monoclinic BiLa4Sb2P (P2/m) was studied in r²SCAN+rVV10, where its volume of the unit cell equals 266.8 Å³, its number of formula units Z equals 1 and its volume per atom equals 33.35 Å³. monoclinic Sc2YN3 (C2/m) was studied in DFT-r2SCAN, where its conventional cell volume equals 300.9 Å³, its number of atoms in the cell equals 24 and its volume per atom equals 12.54 Å³. Within DFT-r2SCAN, orthorhombic TaFe2Ca2N5 (Cmc21) is found to have a conventional cell volume (Z = 4) of 552.8 Å³ and a volume per atom of 13.82 Å³. Within DFT-PBEsol, monoclinic Sn3HfO8 (Pm) is found to have a cell volume (12 atoms) of 165.9 Å³.